First-principles data

Y4SiBr6 (Pbam, No. 55) was studied in r2SCAN+rVV10, where its cell volume equals 729.5 Å³ and its number of formula units Z equals 2.

Within r2SCAN, Ta8W (I4/mmm, No. 139) is found to have a cell volume of 319.1 Å³ and a number of atoms in the cell of 18.

Within r2SCAN, Nb2PdTe4 (C2/m, No. 12) is found to have a cell volume (Z = 2) of 337.3 Å³.

Ca5As3F (I4/mcm, No. 140) was studied in r2SCAN, where its cell volume equals 860.4 Å³ and its number of atoms in the cell equals 36.